- BaSr3O4 in Cmmm: DFT-r2SCAN vibrational contribution to the entropy at 50 K 20.0 J/(mol K), vibrational contribution to the entropy at 100 K 72.8 J/(mol K), vibrational contribution to the entropy at 200 K 168.8 J/(mol K), vibrational contribution to the entropy at 298 K 238.4 J/(mol K), vibrational contribution to the entropy at 600 K 370.4 J/(mol K), vibrational contribution to the entropy at 1000 K 471.2 J/(mol K)